First-principles data

According to r2SCAN+rVV10 with HSE06 band edges, beryllium incorporated on the aluminum sublattice in MgAl$_2$Se$_4$ in R$\bar{3}$m, No. 166 (at the allowed chemical potentials that minimize its formation energy) (remark: further charges may be stable) has an E$_{form}$ at the VBM (q = 0) of 0.51 eV and an E$_{form}$ at the VBM (q = -1) of 1.12 eV.
According to r2SCAN with HSE06 band edges, a bismuth-on-silver antisite defect in AgBiSCl$_2$ in Cmcm, No. 63 (at the allowed chemical potentials that minimize its formation energy) (remark: further charges may be stable) has a ΔH$_f$ (E$_F$ = E$_{VBM}$ + E$_g$/2) of 0.22 eV.
According to r²SCAN, PdAu2Ga3 in Pmc21 has an unscreened Drude plasma energy of 5.35 eV, a lowest bare plasma energy over all polarisations of 3.45 eV, a lowest plasmon energy of 13.51 eV, a plasmonic quality factor −ε$_1$/ε$_2$ at 633 nm of 0.24, a solar absorptance of an opaque sample of 31 % and a visible transmittance T$_{vis}$ at a film thickness of 10 nm of 15 %.
According to r2SCAN+rVV10, La$_2$Cl$_5$ in P2$_1$/m, No. 11 (at a temperature of 600 K) has a phonon frequency below which 50% of the heat is carried for a grain size of 100 nm of 47 cm^-1 and a phonon frequency below which 90% of the heat is carried for a grain size of 100 nm of 98 cm^-1.
According to vdW-DF-C09, Mn$_4$GaAl in Cmmm, No. 65 ((001) biaxial strain, ε = -1.2%) has a calculated band gap of 0.00 eV.
According to GGA-PBEsol, NaTbSe$_2$ in R$\bar{3}$m, No. 166 (carriers: electrons, per-atom: 0.1) has a SC transition temperature (electron-doped, 0.1 e⁻/atom) of 0.0 K, a superconducting critical temperature T$_c$ at an electron doping of 0.1 per atom (anisotropic theory) of 0.0 K, an electron-phonon coupling strength with 0.1 extra electrons per atom of 0.30 and a logarithmically averaged phonon energy ħω_log with 0.1 added electrons per atom of 11.3 meV.
According to r2SCAN with HSE06 band edges, Si(100) covered by Er$_3$Si$_5$, with interfacial S (remark: this method failed its lab check; 4f levels left out) has a Φ$_{Bn}$ of 0.24 eV and a Φ$_{Bp}$ of 0.88 eV.
According to r²SCAN, WAlB MAB phase has a reflectance trough wavelength of 640 nm and a dip reflectance of 38 %.
According to HSE12, lead incorporated on the germanium sublattice in Hf$_2$Ge in I4/mcm, No. 140 (site fraction 1/8) has a mean density of states in a window of roughly ±0.4 eV centred on E$_F$ of 0.245 states/eV per atom.
At the r²SCAN level, CoZn$_3$ in I4/mmm, No. 139 shows a volume of 12.6 Å^3/atom.
According to r²SCAN, EuReN$_3$ in C2/c, No. 15 has an electron effective mass for density of states calculations of 2.7 mₑ, an effective density of states for electrons at T = 300 K of 1.1e+20 cm^-3, an energy distance to the next-lowest conduction band with the same spin orientation of 0.01 eV, an effective mass of holes of 19 mₑ, an effective hole mass for density of states calculations of 15 mₑ and an effective DOS N$_v$ (T = 300 K) of 1.4e+21 cm^-3.
At the r²SCAN level, YSi$_3$N$_5$ in P2$_1$2$_1$2$_1$, No. 19 (remark: signs depend on the cell's orientation) shows a Pockels coefficient r$_{63}$ of -0.31 pm/V, a Pockels coefficient r$_{52}$ of 0.15 pm/V and a Pockels coefficient r$_{41}$ of 0.08 pm/V.